DFT (r2SCAN) gives Ti3AsNH (space group No. 63) a crystal density of 5.68 g/cm³, an E_coh of 5.23 eV atom⁻¹ and a DOS(EF) of 0.506 per eV per atom. r²SCAN+rVV10 predicts that CsGeTaS5 (space group P-1) has a crystal density of 4.38 g/cm³, a signed distance to the hull of all other phases (positive above) of -21 meV per atom and an E_coh of 4.60 eV atom⁻¹. Experimentally, CsGeTaS5 (P-1) has a density of 4.363 g/cm³ (triclinic, calculated from X-ray cell). DFT (r2SCAN) gives In5GaN2Bi4 (space group No. 5) a crystal density of 7.717 g/cm³, a mean nearest-neighbour (NN) spacing of 2.368 angstrom, a lattice constant a of 14.62 angstrom, a cell length b of 6.703 angstrom, a unit-cell edge length c of 6.804 angstrom and a lattice parameter β (conventional cell) of 103.3 deg. hybrid DFT (HSE06) gives Pb4Se2STe (space group Cm) a crystal density of 7.955 g/cm³, a mean nearest-neighbour (NN) spacing of 3.028 angstrom, a lattice constant a of 14.57 angstrom, a cell length b of 4.387 angstrom, a unit-cell edge length c of 7.603 angstrom and a lattice parameter β (conventional cell) of 99.86 deg. DFT (r2SCAN) predicts that Ba2PdZn7 (space group No. 115) has a crystal density of 6.43 g/cm³. DFT (r2SCAN) gives Ti7B3 (space group No. 12) a crystal density of 4.55 g/cm³, a signed distance to the hull of all other phases (positive above) of 47 meV per atom, an E_coh of 5.62 eV atom⁻¹ and a DOS(EF) of 0.77 per eV per atom. DFT (r2SCAN) gives LaTaO4 (space group No. 33) a crystal density of 7.75 g/cm³, a signed distance to the hull of all other phases (positive above) of -53 meV per atom and an E_coh of 7.39 eV atom⁻¹. r²SCAN+rVV10 predicts that Ca4Au5Ge3 (space group No. 8) has a crystal density of 8.98 g/cm³, a signed distance to the hull of all other phases (positive above) of 1 meV per atom, an E_coh of 4.10 eV atom⁻¹ and a DOS(EF) of 0.35 per eV per atom. rev-vdW-DF2 gives CaZnOSe (space group No. 160) a crystal density of 4.43 g/cm³ and a signed distance to the hull of all other phases (positive above) of 46 meV per atom. DFT (r2SCAN) predicts that LaAcO2 (space group No. 166) has a crystal density of 9.05 g/cm³, a signed distance to the hull of all other phases (positive above) of 137 meV per atom, an E_coh of 6.20 eV atom⁻¹ and a DOS(EF) of 0.43 per eV per atom. r²SCAN+rVV10 predicts that NbSi (space group Cmcm) has a crystal density of 6.58 g/cm³, a signed distance to the hull of all other phases (positive above) of 43 meV per atom, an E_coh of 6.42 eV atom⁻¹ and a DOS(EF) of 0.51 per eV per atom. DFT (r2SCAN) gives Cd4SeO3 (space group No. 215) a crystal density of 6.300 g/cm³, a mean nearest-neighbour (NN) spacing of 2.280 angstrom, a lattice constant a of 5.337 angstrom, an average bond length from Se to its 4 closest atoms of 2.563 angstrom and an average bond length from O to its 4 closest atoms of 2.239 angstrom. DFT (r2SCAN) predicts that melt-quenched amorphous NiAlBN (atomic ratio Ni:Al:B:N = 55:14:11:20) (remark: a learned potential made the glass) has a mass per unit volume of 6.446 g/cm³ and a formation energy E_f of -0.207 eV atom⁻¹. DFT (r2SCAN) predicts that Fe4In4Th8As3PO20 (space group No. 99) has a crystal density of 7.87 g/cm³, a signed distance to the hull of all other phases (positive above) of 117 meV per atom, an E_coh of 6.41 eV atom⁻¹ and a DOS(EF) of 0.11 per eV per atom. DFT (r2SCAN) gives SrPtNi (space group No. 74) a crystal density of 10.35 g/cm³, a mean nearest-neighbour (NN) spacing of 2.803 angstrom, a lattice constant a of 5.291 angstrom, a cell length b of 5.534 angstrom, a unit-cell edge length c of 7.484 angstrom and an average nearest-neighbor distance at the 6-coordinate Pt site of 2.707 angstrom. DFT (r2SCAN) gives Bi2In3O5F5 (space group No. 2) a crystal density of 7.52 g/cm³, a signed distance to the hull of all other phases (positive above) of 36 meV per atom and an E_coh of 4.16 eV atom⁻¹.